First-principles data

HSEsol predicts that the (100) surface of MgHg2Se3 (Imm2) (10.8 Å film) has a surface ionization potential (IP) of 6.2 eV.
LDA predicts that orthorhombic Ga2BAs2Sb(100) surface (Imm2) (slab thickness = 3.9 Å) has a surface ionization potential (IP) of 5.3 eV.
HSE06 predicts that orthorhombic GaScBa2O5(121) surface (Imma) (top layer O, then 2 Ba, from the bulk band edges) has a surface ionization potential (IP) of 4.8 eV.
r²SCAN+U gives spinel Rh2MnO4(100) surface a surface ionization potential (IP) of 4.3 eV.
HSE06 predicts that rhombohedral Al8Sr14Ge3(01-12) surface (R-3) (top layer Al, then Sr, from the bulk band edges) has a surface ionization potential (IP) of 2.7 eV.
TASK gives a (100) slab of Al2SrTe4 (thickness t ≈ 12 Å (ordered-cell indices)) an ionization potential (IP) of 5.9 eV.
r²SCAN+rVV10 predicts that the (10-1) surface of Na3LuBi2Te6 (C2/m) has a surface ionization potential (IP) of 5.0 eV.
r²SCAN+U gives the (111) surface of Y2TiVO6 (P21/c) (ending in 3 O over O, from the bulk band edges) a surface ionization potential (IP) of 3.9 eV.